According to r2SCAN, Ir1 La2 Y1 [Pnma] has a convex hull distance ΔE_hull of 29 meV/atom, an atomization energy per atom of 5.31 eV/atom, an electronic DOS g(EF) of 0.90 per eV per atom, a γ_band of 8.44 mJ/(mol K²), a density of 7.63 g/cm3 and a heat of formation with spin-orbit effects included of -0.521 eV/atom. At the r2SCAN level, Ir2 Mg2 Nb1 [Cmmm] shows a convex hull distance ΔE_hull of 66 meV/atom, an atomization energy per atom of 5.26 eV/atom, an electronic DOS g(EF) of 0.53 per eV per atom, a γ_band of 6.30 mJ/(mol K²), a density of 9.92 g/cm3 and a heat of formation with spin-orbit effects included of -0.430 eV/atom. At the r2SCAN level, Ir1 P2 Sc6 [P-62m] shows a convex hull distance ΔE_hull of 72 meV/atom, an atomization energy per atom of 5.26 eV/atom, an electronic DOS g(EF) of 0.51 per eV per atom, a γ_band of 10.89 mJ/(mol K²), a density of 4.99 g/cm3 and a heat of formation with spin-orbit effects included of -1.030 eV/atom. At the r2SCAN level, SrAu2Zn5 [Immm] shows a convex hull distance ΔE_hull of 59 meV/atom, an atomization energy per atom of 2.34 eV/atom, an electronic DOS g(EF) of 0.38 per eV per atom, a γ_band of 7.20 mJ/(mol K²), a density of 8.83 g/cm3 and a heat of formation with spin-orbit effects included of -0.349 eV/atom. According to r2SCAN, Ni4 Ta1 Ti1 [P4/mmm] has a convex hull distance ΔE_hull of 56 meV/atom, an atomization energy per atom of 5.56 eV/atom, an electronic DOS g(EF) of 0.41 per eV per atom, a γ_band of 5.82 mJ/(mol K²), a density of 10.2 g/cm3 and a heat of formation with spin-orbit effects included of -0.355 eV/atom. According to PBEsol+DMFT, Co5 Nb1 [P-62m] has a coefficient of the T-linear term in the electronic heat capacity of 45.588 mJ/(mol K²). According to r2SCAN, Al1 Ca1 Ga2 Pd4 [R-3m] has a convex hull distance ΔE_hull of 102 meV/atom, an atomization energy per atom of 4.21 eV/atom, an electronic DOS g(EF) of 0.39 per eV per atom, a γ_band of 7.36 mJ/(mol K²) and a density of 7.76 g/cm3. According to r2SCAN, Ag1 Au1 Nb2 Se4 [P-3m1] has a convex hull distance ΔE_hull of 80 meV/atom, an atomization energy per atom of 4.35 eV/atom, an electronic DOS g(EF) of 0.13 per eV per atom, a γ_band of 2.40 mJ/(mol K²), a density of 7.75 g/cm3 and a heat of formation with spin-orbit effects included of -0.686 eV/atom. At the r²SCAN+rVV10 level, Bi1 In1 La2 [Cmcm] shows a convex hull distance ΔE_hull of 43 meV/atom, an atomization energy per atom of 4.35 eV/atom, an electronic DOS g(EF) of 0.42 per eV per atom, a γ_band of 3.92 mJ/(mol K²), a density of 7.14 g/cm3 and a heat of formation with spin-orbit effects included of -0.940 eV/atom. At the a learned potential, harmonic, at constant volume, without any electrons' part, on a structure that the potential relaxed and DFT didn't level, In5 Ir1 [I4/mcm] shows a lattice specific heat Cv at 298 K (harmonic phonons, ML potential) of 145.8 J/(mol K). According to r2SCAN, MgPd5P2 [Immm] has a convex hull distance ΔE_hull of 89 meV/atom, an atomization energy per atom of 4.15 eV/atom, an electronic DOS g(EF) of 0.37 per eV per atom, a γ_band of 7.04 mJ/(mol K²) and a density of 8.14 g/cm3. At the PBEsol level, S2 Se1 Y2 [Immm] shows a lowest optical-branch frequency at the BZ center (negative for an imaginary mode) of 57.10 cm⁻¹, an orientationally averaged electronic relative permittivity εr,∞ of 6.593, an αV/3 (300 K) of 6.899 10⁻⁶/K, a heat-capacity-weighted average of the mode Grüneisen parameters at room temperature of 0.726, an isobaric heat capacity at room temperature of 116.85 J/(mol K) and an entropy at 298.15 K of 167.90 J/(mol K). According to PBEsol+DMFT, Co1 Ni1 [P4/nmm] has a coefficient of the T-linear term in the electronic heat capacity of 35.78 mJ/(mol K²). At the r²SCAN+U level, Fe1 Ir1 Mg2 O6 [R3] shows a Cv (T = 50 K) of 16 J/(mol K), a Cv (T = 100 K) of 60 J/(mol K), a Cv (T = 200 K) of 143 J/(mol K), a Cv (T = 298 K) of 188 J/(mol K), a Cv (T = 600 K) of 231 J/(mol K) and a Cv (T = 1000 K) of 242 J/(mol K). At the r2SCAN level, CrWN2 [Amm2] shows a convex hull distance ΔE_hull of 46 meV/atom, an atomization energy per atom of 5.88 eV/atom, an electronic DOS g(EF) of 0.02 per eV per atom, a γ_band of 0.20 mJ/(mol K²), a density of 10.77 g/cm3 and a heat of formation with spin-orbit effects included of -0.608 eV/atom. At the r²SCAN, harmonic level, CaNiBN [P4/nmm] shows a S_vib(298 K, r2SCAN) of 73.2 J/(mol K), a maximum Γ-point phonon frequency ω_max (r²SCAN, no non-analytic term correction) of 1272 cm⁻¹, a largest-magnitude imaginary frequency in the r2SCAN phonon spectrum (shown as negative, 0 if none) of 0 cm⁻¹, a r2SCAN wavenumber of the lowest Γ-point optical phonon (negative when imaginary) of 145 cm⁻¹, a r2SCAN phonon frequency averaged over all modes of 376 cm⁻¹ and a zero-point vibrational energy (ZPVE) from the r2SCAN meta-GGA of 70.0 meV/atom.